Simulation summary

* tetragonal Cu3NdBa2O6 (space group P4/mmm): r2SCAN unit cell volume (Z = 1) 180.5 Å³
* BaCa2Mg (space group P4mm): PET-OMat-S (machine-learned potential) unit cell volume 167.1 Å³, number of formula units Z 1
* TaPt<sub>3</sub> (space group Pmmn, orthorhombic): HSE06 unit cell volume 123.8 Å³, number of formula units Z 2
* K<sub>3</sub>Er<sub>3</sub>SnS<sub>8</sub> (space group R-3m, rhombohedral): r2SCAN+rVV10 unit cell volume (hexagonal axes, 45 atoms) 1174 Å³